First-principles data

Q: What does r2SCAN meta-GGA give for HfNb3C2As2 (P3m1)?
A: The electronic DOS at the Fermi energy is 0.24 per eV per atom.

Q: What does r2SCAN+rVV10 give for La2YScO (P4/mmm)?
A: The electronic DOS at the Fermi energy is 0.70 per eV per atom.

Q: What does r2SCAN meta-GGA give for Y2Pd5Ga5 (Pmmm)?
A: The electronic DOS at the Fermi energy is 0.47 per eV per atom.

Q: What does r2SCAN meta-GGA give for Mg2ZnGa9 (P4/mmm)?
A: The electronic DOS at the Fermi energy is 0.31 per eV per atom.

Task: estimate the r2SCAN meta-GGA result for Sc4CoPt (C2/c).
Answer: electronic DOS at the Fermi energy 0.80 per eV per atom

Task: estimate the r2SCAN meta-GGA result for RuPd3In4 (P4/mmm).
Answer: electronic DOS at the Fermi energy 0.30 per eV per atom

Task: estimate the r2SCAN meta-GGA result for W3Co3N (Fd-3m).
Answer: electronic DOS at the Fermi energy 0.58 per eV per atom

Q: What does r2SCAN meta-GGA give for rocksalt PaN?
A: The electronic DOS at the Fermi energy is 0.55 per eV per atom.

Task: estimate the r2SCAN meta-GGA result for Ti2Mn4Ga3C3 (C2/c).
Answer: electronic DOS at the Fermi energy 0.44 per eV per atom

Task: estimate the r2SCAN meta-GGA result for AgAu5In (C2/c).
Answer: electronic DOS at the Fermi energy 0.31 per eV per atom

Task: estimate the r2SCAN meta-GGA result for Ca2Pd4AlGe3 (P-4m2).
Answer: electronic DOS at the Fermi energy 0.48 per eV per atom

Task: estimate the r2SCAN meta-GGA result for TiMo (Cmmm).
Answer: electronic DOS at the Fermi energy 1.09 per eV per atom

Q: What does r2SCAN meta-GGA give for NbMn2Pt3 (P4/mmm)?
A: The electronic DOS at the Fermi energy is 0.24 per eV per atom.

Q: What does r2SCAN meta-GGA give for V6RhIr (Pm-3)?
A: The electronic DOS at the Fermi energy is 0.48 per eV per atom.

Q: What does r2SCAN meta-GGA give for Ca2Cu3AgGa4 (P-4m2)?
A: The electronic DOS at the Fermi energy is 0.45 per eV per atom.

Task: estimate the r2SCAN meta-GGA result for LaCo2SiC (Cmcm).
Answer: electronic DOS at the Fermi energy 0.34 per eV per atom

Task: estimate the r2SCAN meta-GGA result for Ti2MnFe3 (P63/mmc).
Answer: electronic DOS at the Fermi energy 0.47 per eV per atom

Q: What does r2SCAN meta-GGA give for Sr2MgZn3Ge4 (P-4m2)?
A: The electronic DOS at the Fermi energy is 0.24 per eV per atom.

Q: What does r2SCAN meta-GGA give for Hf2Pt4Zn3 (C2/m)?
A: The electronic DOS at the Fermi energy is 0.28 per eV per atom.

Q: What does r2SCAN meta-GGA give for Y3Pd4Si4 (Immm)?
A: The electronic DOS at the Fermi energy is 0.54 per eV per atom.

Q: What does r2SCAN meta-GGA give for Ti6ZnSb (P-6m2)?
A: The electronic DOS at the Fermi energy is 0.74 per eV per atom.

Q: What does r2SCAN meta-GGA give for ZnGa5Sn (P4/mmm)?
A: The electronic DOS at the Fermi energy is 0.36 per eV per atom.

Task: estimate the r2SCAN meta-GGA result for In7Ga2Bi2 (C2/m).
Answer: electronic DOS at the Fermi energy 0.42 per eV per atom

Task: estimate the r2SCAN meta-GGA result for WMoCr (P3m1).
Answer: electronic DOS at the Fermi energy 0.45 per eV per atom